ordered LiTa0.5Nb0.5O3 [Fm-3m] was studied in r2SCAN meta-GGA, where its unit cell volume (40 atoms) equals 486.6 Å³ and its volume per atom equals 12.16 Å³. Within DFT (PBEsol), KLi2F3 [I4/mmm] is found to have a unit cell volume (12 atoms) of 137.6 Å³ and a volume per atom of 11.47 Å³. ScZrNi4Al2 [P-6m2] was studied in r2SCAN+rVV10, where its unit cell volume equals 114.4 Å³ and its number of atoms in the cell equals 8. Within SevenNet-l3i5 (machine-learned potential), BaSrTi2O6 [Cm] is found to have a unit cell volume (20 atoms) of 258.8 Å³ and a volume per atom of 12.94 Å³. Within PBE+D3(BJ), NaH2AlCO5 [Imma] is found to have a unit cell volume (Z = 4) of 396.1 Å³. SrMgS2O8 [P-3m1] was studied in HSE06 hybrid DFT, where its unit cell volume (Z = 1) equals 158.3 Å³. Within PET-OMat-S (machine-learned potential), CoSb2-type IrN2 is found to have a unit cell volume (12 atoms) of 112.4 Å³. CrMn2Ni5 [I4/mmm] was studied in PET-OMat-S (machine-learned potential), where its unit cell volume (16 atoms) equals 184.3 Å³. Within r2SCAN meta-GGA, Mg2Cd3S2Se3 [Cm] is found to have a unit cell volume of 525.7 Å³ and a number of atoms in the cell of 20. HfMoTi2O8 [Cmmm] was studied in DFT (PBEsol), where its unit cell volume (24 atoms) equals 266.6 Å³. Within optB86b-vdW, Ti3Ru3GeSi2 [P-62m] is found to have a unit cell volume of 131.4 Å³ and a number of atoms in the cell of 9. Within DFT (PBEsol), LaNi [R-3m] is found to have a unit cell volume (hexagonal axes, 12 atoms) of 298.0 Å³. Ba3PtGa2 [Pnma] was studied in r2SCAN meta-GGA, where its unit cell volume (24 atoms) equals 832.3 Å³. Within r2SCAN+rVV10, MgTeO3 [Cmc21] is found to have a unit cell volume of 301.8 Å³ and a number of formula units Z of 4. Within r2SCAN meta-GGA, Ca3Co2Cu2As4 [P-3m1] is found to have a unit cell volume (Z = 1) of 213.0 Å³ and a volume per atom of 19.36 Å³. Within r2SCAN meta-GGA, Rb2ZnTiO4 [P21] is found to have a unit cell volume of 273.8 Å³ and a number of formula units Z of 2. ScPtAl2 [Cmcm] was studied in r2SCAN meta-GGA, where its unit cell volume equals 276.8 Å³, its number of atoms in the cell equals 16 and its volume per atom equals 17.30 Å³. Within PET-OMat-S (machine-learned potential), NiPd [P-3m1] is found to have a unit cell volume (6 atoms) of 79.30 Å³. Within HSEsol, GeS2-II is found to have a unit cell volume (12 atoms) of 280.8 Å³. Pt5S3Se7 [Cm] was studied in rev-vdW-DF2, where its unit cell volume equals 610.8 Å³, its number of formula units Z equals 2 and its volume per atom equals 20.36 Å³. Within MEAM (force field), TiAlN2 [P4/mmm] is found to have a unit cell volume of 36.80 Å³ and a number of formula units Z of 1. Within r2SCAN meta-GGA, CaMgHf2O6 [Imm2] is found to have a unit cell volume of 244.6 Å³, a number of formula units Z of 2 and a volume per atom of 12.23 Å³. Within DFT (PBEsol), Sn3Si7 [I-4m2] is found to have a unit cell volume of 475.3 Å³ and a number of formula units Z of 2. Within HSEsol, ThSi [Pnma] is found to have a unit cell volume (8 atoms) of 190.2 Å³. Within r2SCAN meta-GGA, SrHgCd [P63/mmc] is found to have a unit cell volume of 173.5 Å³ and a number of formula units Z of 2. Within DFT (PBEsol), low cristobalite (SiO2) (remark: doubtful) is found to have a unit cell volume of 179.3 Å³ and a number of atoms in the cell of 12. Within DFT (PBEsol), InAl2 [I4/mmm] is found to have a unit cell volume (Z = 2) of 116.3 Å³. Within MS-PBEl, ZrW2CrMo2N6 [P312] is found to have a unit cell volume (Z = 1) of 121.5 Å³ and a volume per atom of 10.13 Å³. Within r2SCAN meta-GGA, MnAs2 [I212121] is found to have a unit cell volume (12 atoms) of 268.3 Å³ and a volume per atom of 22.36 Å³. Within PET-OMAD-S (machine-learned potential), Pb2Sn2TeSSe2 [Pm] is found to have a unit cell volume of 226.6 Å³ and a number of atoms in the cell of 8. Within r2SCAN meta-GGA, ThCr2Si2-type LaCo2Si2 is found to have a unit cell volume (Z = 2) of 162.3 Å³. Ba2Ag2SO3 [Fmmm] was studied in r2SCAN meta-GGA, where its unit cell volume (32 atoms) equals 618.9 Å³.